Simulation summary

Task: estimate the r2SCAN+rVV10 with HSE06 band edges result for Pmn21 Ag3PSe4 (010) on an I222 Ag2BaSnS4 (010) substrate.
Answer: valence offset (film less substrate) -0.457 eV and conduction offset (film less substrate) -0.450 eV

Q: What does r2SCAN+rVV10 with HSE06 band edges give for Fm-3m LiF (100) on an I-42d AgAlS2 (101) substrate?
A: The valence offset (film less substrate) is -5.16 eV and the conduction offset (film less substrate) is 3.50 eV.

Task: estimate the HSE06 hybrid DFT result for F-43m CuCl (110) on a P-4m2 Ga2AsP (100) [zincblende (110)] substrate, fit 3 (remark: this method missed its lab check).
Answer: valence offset (film less substrate) 0.23 eV and conduction offset (film less substrate) 0.82 eV

Q: What does r2SCAN+rVV10 with HSE06 band edges give for F-43m InP (100) on a Fd-3m Si (100) substrate?
A: The valence offset (film less substrate) is -0.417 eV and the conduction offset (film less substrate) is -0.151 eV.
As measured, the interface of Si with InP has a valence band offset of 0.57 eV (in size, (110) face, amorphous Si overlayer, photoemission) and a conduction band offset of 0.41 eV (in size, (110) face, amorphous Si overlayer, photoemission).

Q: What does r2SCAN+rVV10 with HSE06 band edges give for Pnma Ca2SiO4(010) on Pca21 HfO2(210)?
A: The valence offset (film less substrate) is 0.19 eV and the conduction offset (film less substrate) is 0.08 eV.

Task: estimate the r2SCAN+rVV10 with dielectric-dependent hybrid r2SCAN band edges result for F-43m InAs (100) on a F-43m GaSb (100) substrate, fit 2.
Answer: valence offset (film less substrate) -0.57 eV
Experiment gives the interface of GaSb with InAs a valence band offset of 0.51 eV (in size, InAs grown on GaSb).

Task: estimate the r2SCAN+rVV10 with HSE06 band edges result for P42/nmc HfO2(001) on Pbca PdSe2(001).
Answer: valence offset (film less substrate) -3.47 eV

Q: What does r2SCAN+rVV10 with dielectric-dependent hybrid r2SCAN band edges give for F-43m CuI (110) on an I-42d CuInS2 (101) substrate (remark: this method missed its lab check)?
A: The valence offset (film less substrate) is 0.13 eV and the conduction offset (film less substrate) is 1.91 eV.
Experiment gives the interface of CuI with CuInS2 a valence band offset of 0.1 eV (in size, core-level XPS).

Task: estimate the r2SCAN+rVV10 with HSE06 band edges result for P63mc BeO (0001)A on a R-3c Al2O3 (01-12) substrate.
Answer: valence offset (film less substrate) -0.120 eV and conduction offset (film less substrate) 1.28 eV

Task: estimate the r2SCAN+rVV10 with HSE06 band edges result for R-3m RbLaO2 (10-14) on a P63mc GaN (11-20) substrate.
Answer: valence offset (film less substrate) -1.07 eV and conduction offset (film less substrate) 0.474 eV

Q: What does r2SCAN+rVV10 with HSE06 band edges give for Pna21 MgGeN2 (100) on an I-42d CuAlS2 (103) substrate?
A: The valence offset (film less substrate) is -1.25 eV and the conduction offset (film less substrate) is -0.22 eV.

Q: What does r2SCAN+rVV10 with HSE06 band edges give for F-43m CdTe (110) on an I4/mmm Sr4As2O (001) substrate?
A: The valence offset (film less substrate) is -0.380 eV and the conduction offset (film less substrate) is -0.837 eV.

Q: What does r2SCAN+rVV10 with HSE06 band edges give for Fm-3m BaTe(100) on Fd-3m Si(100)?
A: The valence offset (film less substrate) is -0.84 eV and the conduction offset (film less substrate) is 0.09 eV.

Q: What does r2SCAN+rVV10 with HSE06 band edges give for P4/nmm WO3 (001) on an I41/amd TiO2 (112) substrate?
A: The valence offset (film less substrate) is 0.0344 eV and the conduction offset (film less substrate) is -1.89 eV.

Q: What does r2SCAN+rVV10 with HSE06 band edges give for C2/c BiVO4 (010) on a Fm-3m LiCl (100) substrate?
A: The valence offset (film less substrate) is 0.0290 eV and the conduction offset (film less substrate) is -4.73 eV.

Q: What does r2SCAN+rVV10 with HSE06 band edges give for R-3m LaCuO2 (01-12) on a Pnma SrZrO3 (010) substrate?
A: The valence offset (film less substrate) is 1.13 eV and the conduction offset (film less substrate) is -0.36 eV.